DFT results

* PtRuZnZr (space group F-43m, no. 216): r2SCAN meta-GGA 4d orbital population per Zr atom (occupied states) 3.1, mean energy of the filled zirconium 4d states measured from the Fermi level -3.31 eV, 4d orbital population per Ru atom (occupied states) 7.6, mean energy of the filled ruthenium 4d states measured from the Fermi level -2.22 eV, 5d orbital population per Pt atom (occupied states) 8.9, mean energy of the filled platinum 5d states measured from the Fermi level -4.30 eV
* Zr4Mn7Ge6 (space group Im-3m): r2SCAN meta-GGA Drude plasma energy ħΩ_p 2.29 eV, √⟨v_F²⟩ 2.41 ×10⁵ m/s, ρ·λ 24.6 ×10⁻¹⁶ Ω m², current spin polarization 22 %
* C12H12S4 (space group P21/c, no. 14), at 0.5 GPa: PET-MAD-S 1.6+D3(BJ) (machine-learned potential) lowest zone-centre optic mode frequency (negative when imaginary) 16.79 cm^-1
* Ca2Na3O6U (space group C2/m, no. 12): r²SCAN+U unsigned on-site spin magnetic moment (U, w/ SOC) 0.84 Bohr magnetons, total spin magnetic moment with spin-orbit coupling 0.95 μB per formula unit
* AlCFe2Ru (space group P4/mmm, no. 123): optPBE-vdW average volume per atom 11.6 Å³ per atom
* GeO3Y (space group P-1, no. 2): r2SCAN meta-GGA calculated density 4.96 g cm⁻³, energy relative to competing phases 43 meV atom⁻¹, cohesive energy 6.10 eV/atom
* Cl2CrO2Tl (space group Pmm2, no. 25), 2D sheet, 2 layers: r²SCAN+rVV10 magnetization M 0.50 Bohr magnetons per atom
* amorphous Sb16Se50Te34: r²SCAN+rVV10 (remark: a learned potential made the glass; this method failed its lab check; its conductivities tend to be low) Allen-Feldman thermal conductivity at 600 K 0.145 W m-1 K-1
* NiRhCuAl (space group F-43m): r2SCAN meta-GGA absorption cross section per unit volume of a small sphere in water from 400 to 700 nm 18 μm²/μm³, absorption cross section per unit volume of a small sphere in water from 700 to 1350 nm 4.9 μm²/μm³
* CdTe, (V_Cd–H_i) defect complex: HSE06 hybrid DFT pair binding energy (E_F at the VBM, positive means attraction) 0.80 eV, pair binding energy (E_F at midgap, positive means attraction) 1.31 eV, pair binding energy (E_F at the CBM, positive means attraction) 0.97 eV, pair binding energy (neutral pair from neutral constituents, positive means attraction) 1.89 eV
* Au4Y3Zn7 (space group C2/m, no. 12): r2SCAN meta-GGA (ρλ)_max (worst transport axis) 27.0 ×10⁻¹⁶ Ω m²
* tenorite (CuO), element: Cu: r²SCAN+U+rVV10 V_zz(Cu) -5.80 10²¹ V/m², Cu quadrupolar asymmetry parameter η_Q 0.28, C_Q(⁶³Cu) 30.84 MHz, ⁶³Cu NQR frequency 15.62 MHz
* CoFeN2 (space group R3m, no. 160): r2SCAN meta-GGA (ρλ)_max (worst transport axis) 18.9 ×10⁻¹⁶ Ω m²
* Ca5PdPt2 (space group I4/mcm, no. 140): r2SCAN meta-GGA imaginary part of the interband dielectric function at 3 eV 6.7, imaginary part of the interband dielectric function at 5 eV 4.9
* Pm-3m NdHg(100) on Pnma Sb2S3(100): r²SCAN+rVV10 (remark: this method failed a lab check: work of separation) work of separation per unit area 3.16 J m⁻²
* CaAg2F8 (space group I422): r2SCAN meta-GGA powder d_eff 0.00 pm/V, largest nonlinear optical coefficient d with fundamental and second harmonic polarised in the same direction 0.00 pm/V